Tl2PbTe2 [R-3m], temperature: 300
functional: Boltzmann equation in PET-MAD, on a structure that the potential relaxed and DFT didn't
MLIP-BTE average phonon linewidth normalized by frequency at 300 K: 7.90 %